formula, functional, remark, static dielectric constant
amorphous 38.9B2O3·61.1SiO2, r²SCAN, a learned potential made the glass, 3.637